DFT results

[r²SCAN+rVV10] TiTe2(0001)/AlGaAs2(112) [zincblende (110)] interface: shortest distance across the interface = 3.61 Å, interface dipole potential step ΔV = 0.0907 eV
[r²SCAN] ScZr2Ir (space group Immm): K_0 = 105 GPa